First-principles data

Q: What does r2SCAN meta-GGA give for Na2In(CO3)(PO4) [P21/m]?
A: The distance to the convex hull is 20 meV atom⁻¹, the cohesive energy Ec is 5.04 eV per atom and the crystal density is 3.29 g/cm^3.

Q: What does r2SCAN meta-GGA give for F6Fr5Rb [#12]?
A: The distance to the convex hull is 7 meV atom⁻¹, the crystal density is 6.47 g/cm^3 and the SOC-corrected formation energy is -2.776 eV per atom.

Q: What does r2SCAN meta-GGA give for F4Rh [#43]?
A: The distance to the convex hull is 0.0 meV atom⁻¹, the cohesive energy Ec is 3.44 eV per atom and the crystal density is 4.73 g/cm^3.

Task: estimate the r2SCAN meta-GGA result for Al2GaP3 [#9].
Answer: distance to the convex hull 3 meV atom⁻¹, cohesive energy Ec 4.03 eV per atom and crystal density 2.93 g/cm^3

Task: estimate the r2SCAN meta-GGA result for BCsF2O3Zn2 [#155].
Answer: distance to the convex hull 14 meV atom⁻¹, cohesive energy Ec 4.61 eV per atom and crystal density 3.79 g/cm^3

Task: estimate the r2SCAN+rVV10 result for HfO6Sb2Tl2 [#12].
Answer: distance to the convex hull 88 meV atom⁻¹, cohesive energy Ec 4.95 eV per atom, crystal density 8.05 g/cm^3 and SOC-corrected formation energy -1.822 eV per atom

Q: What does r2SCAN+rVV10 give for DyGeI2Tm [#160] (remark: 4f levels left out)?
A: The distance to the convex hull is 1 meV atom⁻¹, the crystal density is 6.92 g/cm^3 and the SOC-corrected formation energy is -1.406 eV per atom.

Task: estimate the r2SCAN meta-GGA result for Na3Li3ZnF8 [R-3m].
Answer: distance to the convex hull 46 meV atom⁻¹, cohesive energy Ec 4.03 eV per atom and crystal density 3.14 g/cm^3